{"formula": "Ca3GeO", "sg": "Pnma", "xc": "r²SCAN shifted to the HSE06 gap", "RI (long-wavelength limit)": 3.46, "ε∞": 12.0, "optical constant n at 589 nm": 3.39, "long-wavelength birefringence": 0.015, "Δn(589 nm)": 0.037, "photon energy at which the direct absorption coefficient reaches 1 μm⁻¹ [eV]": 0.70}